First-principles data

CaO4RuSr (I4mm) was studied in PBE, where its unit cell volume equals 186.7 Å³ and its number of atoms in the cell equals 14.
In4IrPt3Sr2 (P-4m2) was studied in PBEsol, where its cell volume V (10 atoms) equals 224.4 Å³ and its volume per atom equals 22.44 Å³.
Cl8Ge2MnTl (P-1) was studied in r2SCAN+U+rVV10, where its unit cell volume equals 325.0 Å³ and its number of formula units Z equals 1.
Within r2SCAN, α-Ga2O3 (R-3c) is found to have a unit cell volume (hexagonal axes, Z = 6) of 289.2 Å³.
AlF4NO (Pbcm) was studied in r2SCAN+rVV10, where its volume of the unit cell (28 atoms) equals 310.5 Å³.
Within PBEsol, GeSi3Ta2 (C2) is found to have a unit cell volume of 177.3 Å³ and a number of formula units Z of 2.
C2TiV (R-3m) was studied in r2SCAN, where its cell volume (hexagonal axes, Z = 3) equals 113.6 Å³.
monoclinic Li2O3Zr (C2/c) was studied in PBE, where its unit cell volume equals 248.7 Å³ and its number of formula units Z equals 4.
HfN2Ti (P4/mmm) was studied in PET-OMat-S (machine-learned potential), where its unit cell volume equals 43.12 Å³, its number of formula units Z equals 1 and its volume per atom equals 10.78 Å³.
La7P2Zn (Pmc21) was studied in r2SCAN+rVV10, where its unit cell volume (Z = 2) equals 601.0 Å³.
Within r2SCAN, Gd2Se5Sn (Pbam) is found to have a volume of the conventional unit cell of 391.7 Å³, a number of atoms in the cell of 16 and a volume per atom of 24.48 Å³.
InZn2 (C2/m) was studied in r2SCAN, where its volume of the unit cell (6 atoms) equals 109.4 Å³.
CoScTe (F-43m) was studied in r2SCAN, where its volume of the conventional unit cell equals 218.0 Å³ and its number of atoms in the cell equals 12.
Within r2SCAN+rVV10, NbNiTe2 (Pmna) is found to have a volume of the conventional unit cell (Z = 4) of 364.2 Å³.
Al4P3Sb (P-43m) was studied in HSE06, where its cell volume (8 atoms) equals 179.6 Å³.
HfMgO6Sc2 (R3) was studied in r2SCAN, where its conventional cell volume (hexagonal axes, 30 atoms) equals 347.3 Å³.
Within PET-OMat-S (machine-learned potential), BP (R-3m) is found to have a volume of the conventional unit cell (hexagonal axes) of 141.5 Å³, a number of atoms in the cell of 12 and a volume per atom of 11.79 Å³.
CuEuGa2 (Cmcm) was studied in r2SCAN+rVV10, where its volume of the conventional unit cell equals 307.7 Å³ and its number of atoms in the cell equals 16.
Within r2SCAN+rVV10, La3OSb (Pm-3m) is found to have a unit cell volume of 126.0 Å³, a number of atoms in the cell of 5 and a volume per atom of 25.19 Å³.
Sn2Pb5Si (R3m) was studied in PW91, where its conventional cell volume (hexagonal axes) equals 944.7 Å³ and its number of atoms in the cell equals 24.
CrB-type CaSi was studied in SevenNet-0 (machine-learned potential), where its unit cell volume equals 189.7 Å³, its number of formula units Z equals 4 and its volume per atom equals 23.71 Å³.
Ce2AuP2O (P-1) was studied in r2SCAN, where its volume of the unit cell equals 245.6 Å³ and its number of formula units Z equals 2.
Within r2SCAN, AlCu (Cm) is found to have a unit cell volume of 158.2 Å³, a number of formula units Z of 6 and a volume per atom of 13.18 Å³.
Within r2SCAN+rVV10, Ba5Bi2O2 (P4/mmm) is found to have a unit cell volume of 304.8 Å³, a number of formula units Z of 1 and a volume per atom of 33.87 Å³.